Simulation summary

| compound | symmetry | method | result |
|---|---|---|---|
| Co5Pd | C2/m, no. 12 | DFT-r2SCAN | magnetic moment on the palladium atom 0.28 μB |
| TiCrFeGa | F-43m, no. 216 | DFT-r2SCAN | magnetic moment on the titanium atom -0.15 μB; magnetic moment on the chromium atom 3.01 μB; magnetic moment on the iron atom -0.10 μB; magnetic moment on the gallium atom -0.03 μB |
| CsSrTiBr6 | P1, no. 1 | r2SCAN+U+rVV10 | magnetic moment on the titanium atom 0.88 μB |
| MgCoRh2 | P4/mmm, no. 123 | DFT-r2SCAN | magnetic moment on the magnesium atom -0.04 μB; magnetic moment on the cobalt atom 2.46 μB; magnetic moment on the rhodium atom 0.78 μB |
| Sr3Y2PuN6 | C2/m, no. 12 | DFT-r2SCAN | magnetic moment on the plutonium atom 2.47 μB |
| Ba8Mg2In | C2/m, no. 12 | DFT-r2SCAN | magnetic moment on the magnesium atom 0.10 μB; magnetic moment on the indium atom -0.20 μB |
| MgFe3Cr2V(PO4)6 | P1 | r2SCAN+U | magnetic moment on the vanadium atom -1.49 μB |
| Mg3TcN4 | Pmn21, no. 31 | DFT-r2SCAN | magnetic moment on the technetium atom 0.47 μB |